We ran derived from HSE06, and from the study of doping limits (r2SCAN, against HSE06's band edges) on Al4Zn4Mg4Ag3LiO16 [#1] and found that its span between the two doping limits is 0.55 eV.